Simulation summary

With GGA-PBEsol, we obtain for tetragonal Y2Au2Sn (No. 136) a unit cell volume of 452.0 Å³, a number of atoms in the cell of 20 and a volume per atom of 22.60 Å³.

Calculations on trigonal Ge2C (No. 156) with PET-OMAD-S (machine-learned potential) yield a cell volume (Z = 2) of 89.63 Å³.